Calculated properties

PBE+U predicts that Cu₃LaAl₂O₆ in C2/m, no. 12 has a harmonic average of the effective mass of holes over crystal directions of 1.810 m0.
DFT (PBEsol) gives Y₃AlN₄ in Pm, no. 6 a harmonic average of the effective mass of holes over crystal directions of 0.675 m0, a shear modulus (VRH average) of 40.93 GPa, an isotropic Young's modulus in the Voigt–Reuss–Hill (VRH) scheme of 111.2 GPa, a ν (Hill average) of 0.358 and a longitudinal sound speed in the polycrystalline material of 6.255 km s⁻¹.
DFT (r2SCAN) gives ScAlN₂ in R3m, no. 160 (remark: doubtful) a harmonic average of the effective mass of holes over crystal directions of 2.239 m0.
DFT (PBE) gives Pb₂ZrTiO₆ in Pmm2, no. 25 (remark: doubtful) a harmonic average of the effective mass of holes over crystal directions of 0.580 m0.
DFT (PBEsol) gives pyrite-type MgTe₂ a harmonic average of the effective mass of holes over crystal directions of 0.596 m0.
DFT-LDA gives ScAlZrO₅ in Amm2, no. 38 (under 6 GPa pressure) a harmonic average of the effective mass of holes over crystal directions of 1.565 m0.
DFT (PBEsol) predicts that ScAlO₃ in Cm, no. 8 (remark: doubtful) has a harmonic average of the effective mass of holes over crystal directions of 2.546 m0.
DFT (PBEsol) predicts that Mg2SiO4 in Fd-3m (at 5 GPa) (remark: doubtful) has a harmonic average of the effective mass of holes over crystal directions of 2.971 m0.
DFT (PBE) predicts that ZrTiO4 in C2/m (+1.6% uniaxial strain along [010]) has a harmonic average of the effective mass of holes over crystal directions of 2.738 m0.
As measured, SiC (6H, P63mc) has a hole mass of 1 m_e (p-type, Hall measurements). DFT (PBEsol) gives 6H-SiC in P63mc (+1.5% uniaxial strain along [0001]) a harmonic average of the effective mass of holes over crystal directions of 0.703 m0, a ΔE vs. the undeformed cell of 3.678 meV atom⁻¹ and an applied uniaxial stress (σ > 0 for tension) of 7.817 GPa.
DFT (PBEsol) predicts that Sc2AlN3 in Immm (+3% biaxial strain in the (001) plane, other dimensions held) has a harmonic average of the effective mass of holes over crystal directions of 0.426 m0, a ΔE vs. the undeformed cell of 29.40 meV atom⁻¹ and an average in-plane stress (σxx + σyy)/2 (tensile > 0) of 14.54 GPa.
PW91 gives zincblende BeSe in F4̄3m, no. 216 a harmonic average of the effective mass of holes over crystal directions of 0.360 m0.